Calculated properties

[DFT-LDA] Kr (krypton) (P6_3/mmc): hole effective mass (harmonic mean over directions) = 1.483 mₑ
[r2SCAN+D3(BJ)] Ca6SnO8 (Fm-3m): hole effective mass (harmonic mean over directions) = 1.127 mₑ
[r2SCAN meta-GGA] Au2CdGeS3Se (Cm) (remark: doubtful: two programs disagree under PBEsol): hole effective mass (harmonic mean over directions) = 0.454 mₑ
[rVV10] C5FeTe5 (C2/c): hole effective mass (harmonic mean over directions) = 0.583 mₑ
[r2SCAN+D4] ZnAlInO4 (Imma) (remark: doubtful): hole effective mass (harmonic mean over directions) = 1.363 mₑ
[GLLB-SC] Be2CdSe3 (Fdd2): hole effective mass (harmonic mean over directions) = 0.440 mₑ
[r2SCAN meta-GGA] MgCd2SSe2 (P3m1): hole effective mass (harmonic mean over directions) = 0.585 mₑ
[GGA-PBEsol] Sr2Al3GaSe8 (Pm): hole effective mass (harmonic mean over directions) = 0.660 mₑ